Simulation summary

[PBEsol] Na2CoGaO4 in C2/m, uniaxial strain ∥ [010]: +1.6%: energy difference ΔE with respect to the unstrained lattice = 2.156 meV per atom, uniaxial stress (tension positive) = 4.388 GPa
[PET-OMat-S (machine-learned potential)] sodium indate (NaInO2) in R-3m, under uniaxial strain of +1% in the [0001] direction, other dimensions fixed: energy difference ΔE with respect to the unstrained lattice = 0.525 meV per atom, uniaxial stress (tension positive) = 1.297 GPa
[PBEsol] wurtzite zinc(II) sulfide, -3% equibiaxial strain in (0001), other strain components zero (remark: doubtful): energy difference ΔE with respect to the unstrained lattice = 24.05 meV per atom
[MACE-MPA-0 (machine-learned potential)] GaB2N2P in I-4m2, +3.6% equibiaxial strain in (001), other strain components zero: energy difference ΔE with respect to the unstrained lattice = 26.21 meV per atom, mean in-plane normal stress in the tension-positive convention = 11.82 GPa
[MEAM (force field)] aluminum nitride (AlN), +2% equibiaxial strain in (0001), other strain components zero: energy difference ΔE with respect to the unstrained lattice = 13.04 meV per atom, mean in-plane normal stress in the tension-positive convention = 9.507 GPa
[LAK] ceria (CeO2) in Fm-3m, -1% biaxial strain in the (001) plane: energy difference ΔE with respect to the unstrained lattice = 4.035 meV per atom, mean in-plane normal stress in the tension-positive convention = -4.016 GPa
[MACE-MPA-0 (machine-learned potential)] BeCdSSe in P3m1, (0001) biaxial strain, ε = -2.25%: energy difference ΔE with respect to the unstrained lattice = 5.523 meV per atom, mean in-plane normal stress in the tension-positive convention = -1.830 GPa
[r2SCAN] AlBNAs in R3m, +1.6% biaxial strain in the (10-10) plane: energy difference ΔE with respect to the unstrained lattice = 7.273 meV per atom, mean in-plane normal stress in the tension-positive convention = 5.824 GPa
[PET-OMat-S (machine-learned potential)] gamma-molybdenum monocarbide, uniaxial strain ∥ [11-20]: -0.75%: energy difference ΔE with respect to the unstrained lattice = 1.133 meV per atom, uniaxial stress (tension positive) = -4.421 GPa
[PET-MAD-S 1.6 (machine-learned potential)] L11 PtCu, +3% equibiaxial strain in (0001), other strain components zero: energy difference ΔE with respect to the unstrained lattice = 33.18 meV per atom, mean in-plane normal stress in the tension-positive convention = 12.07 GPa
[WC] HfSSe, 2D sheet, strained +1% along both in-plane axes: energy difference ΔE with respect to the unstrained lattice = 2.340 meV per atom, average in-plane stress (tensile positive) = 0.938 N/m
[PET-MAD-S 1.6 (machine-learned potential)] 3C-SiC in F-43m, -0.5% biaxial strain in the (001) plane: energy difference ΔE with respect to the unstrained lattice = 0.636 meV per atom, mean in-plane normal stress in the tension-positive convention = -1.986 GPa